{"formula": "La2OS2", "sg": "P21/c, no. 14", "xc": "r2SCAN meta-GGA", "number of electrons in occupied 5d states per La atom": 1.5, "La 5d-band center vs. VBM (occupied states) [eV]": -2.59, "number of electrons in occupied 4f states per La atom": 0.2, "La 4f-band center vs. VBM (occupied states) [eV]": -1.51, "number of electrons in occupied 2p states per O atom": 4.7, "O 2p-band center vs. VBM (occupied states) [eV]": -2.52}
{"formula": "bismuth aluminum oxide (BiAlO3)", "sg": "Pmc21, no. 26", "xc": "r2SCAN meta-GGA", "number of electrons in occupied 2p states per O atom": 5.1, "O 2p-band center vs. VBM (occupied states) [eV]": -2.73}
{"formula": "Sr2LaPd4Sn3", "sg": "P-4m2", "xc": "r2SCAN meta-GGA", "number of electrons in occupied 5s states per Sn atom": 1.5, "band center ε_5s − EF of occupied Sn states [eV]": -7.54, "number of electrons in occupied 5p states per Sn atom": 3.1, "band center ε_5p − EF of occupied Sn states [eV]": -2.48}
{"formula": "Pt2Ag13 intermetallic", "sg": "P-1, no. 2", "xc": "r2SCAN meta-GGA", "number of electrons in occupied 5d states per Pt atom": 9.3, "band center ε_5d − EF of occupied Pt states [eV]": -2.37, "number of electrons in occupied 4d states per Ag atom": 9.9, "band center ε_4d − EF of occupied Ag states [eV]": -4.70}
{"formula": "Y4CoAu intermetallic", "sg": "P-1, no. 2", "xc": "r2SCAN meta-GGA", "number of electrons in occupied 4d states per Y atom": 2.1, "band center ε_4d − EF of occupied Y states [eV]": -1.49, "number of electrons in occupied 3d states per Co atom": 7.9, "band center ε_3d − EF of occupied Co states [eV]": -1.87, "number of electrons in occupied 5d states per Au atom": 9.5, "band center ε_5d − EF of occupied Au states [eV]": -5.04}
{"formula": "C17H13NOS2", "sg": "P-1, no. 2", "xc": "r²SCAN+rVV10", "number of electrons in occupied 2p states per C atom": 2.8, "C 2p-band center vs. VBM (occupied states) [eV]": -4.92, "number of electrons in occupied 1s states per H atom": 0.7, "H 1s-band center vs. VBM (occupied states) [eV]": -5.73, "number of electrons in occupied 2p states per O atom": 4.6, "O 2p-band center vs. VBM (occupied states) [eV]": -3.78}
{"formula": "barium chromium protactinium oxide (BaCr2PaO8)", "sg": "P-1, no. 2", "xc": "r²SCAN+U", "number of electrons in occupied 5f states per Pa atom": 1.5, "Pa 5f-band center vs. VBM (occupied states) [eV]": -3.73, "number of electrons in occupied 2p states per O atom": 4.7, "O 2p-band center vs. VBM (occupied states) [eV]": -3.89}
{"formula": "HfRhGa4 intermetallic", "sg": "Cmcm, no. 63", "xc": "r2SCAN meta-GGA", "number of electrons in occupied 5d states per Hf atom": 3.0, "band center ε_5d − EF of occupied Hf states [eV]": -2.73, "number of electrons in occupied 4d states per Rh atom": 8.4, "band center ε_4d − EF of occupied Rh states [eV]": -3.24, "number of electrons in occupied 4s states per Ga atom": 1.0, "band center ε_4s − EF of occupied Ga states [eV]": -7.01}
{"formula": "magnesium zirconium phosphide (MgZr3P4)", "sg": "P2/c, no. 13", "xc": "r2SCAN meta-GGA", "number of electrons in occupied 4d states per Zr atom": 3.0, "number of electrons in occupied 3p states per P atom": 4.1, "band center ε_3p − EF of occupied P states [eV]": -3.57}
{"formula": "Y5Co2Au2 intermetallic", "sg": "P-1, no. 2", "xc": "r2SCAN meta-GGA", "number of electrons in occupied 4d states per Y atom": 2.1, "band center ε_4d − EF of occupied Y states [eV]": -1.83, "number of electrons in occupied 3d states per Co atom": 7.9, "band center ε_3d − EF of occupied Co states [eV]": -1.84, "number of electrons in occupied 5d states per Au atom": 9.6, "band center ε_5d − EF of occupied Au states [eV]": -5.10}
{"formula": "LaPtIn6 intermetallic", "sg": "P4/mmm, no. 123", "xc": "r2SCAN meta-GGA", "number of electrons in occupied 5s states per In atom": 1.0, "band center ε_5s − EF of occupied In states [eV]": -6.25, "number of electrons in occupied 5p states per In atom": 2.1, "band center ε_5p − EF of occupied In states [eV]": -3.49}
{"formula": "cerium iridium silicide (CeIr2Si2)", "sg": "P4/nmm, no. 129", "xc": "r2SCAN meta-GGA", "number of electrons in occupied 3p states per Si atom": 2.7, "band center ε_3p − EF of occupied Si states [eV]": -4.09}
{"formula": "Ba3Ir2Ga3 intermetallic", "sg": "Cmcm, no. 63", "xc": "r2SCAN meta-GGA", "number of electrons in occupied 5p states per Ba atom": 5.9, "band center ε_5p − EF of occupied Ba states [eV]": -13.92, "number of electrons in occupied 5d states per Ir atom": 8.3, "band center ε_5d − EF of occupied Ir states [eV]": -2.34, "number of electrons in occupied 4s states per Ga atom": 1.5, "band center ε_4s − EF of occupied Ga states [eV]": -6.29}
{"formula": "lanthanum platinum germanide (La2Pt2Ge)", "sg": "Immm, no. 71", "xc": "r2SCAN meta-GGA", "number of electrons in occupied 4s states per Ge atom": 1.4, "band center ε_4s − EF of occupied Ge states [eV]": -8.64, "number of electrons in occupied 4p states per Ge atom": 2.9, "band center ε_4p − EF of occupied Ge states [eV]": -2.69}
{"formula": "Ca2PdIn3", "sg": "Pmm2", "xc": "r2SCAN meta-GGA", "number of electrons in occupied 4d states per Pd atom": 9.5, "band center ε_4d − EF of occupied Pd states [eV]": -2.59, "number of electrons in occupied 5s states per In atom": 1.3, "band center ε_5s − EF of occupied In states [eV]": -5.62, "number of electrons in occupied 5p states per In atom": 2.5, "band center ε_5p − EF of occupied In states [eV]": -2.24}
{"formula": "NH4InI3", "sg": "Pmm2, no. 25", "xc": "r²SCAN+rVV10", "number of electrons in occupied 2p states per N atom": 4.2, "band center ε_2p − EF of occupied N states [eV]": -10.86, "number of electrons in occupied 1s states per H atom": 0.4, "band center ε_1s − EF of occupied H states [eV]": -10.86, "number of electrons in occupied 5s states per In atom": 1.4, "band center ε_5s − EF of occupied In states [eV]": -4.92}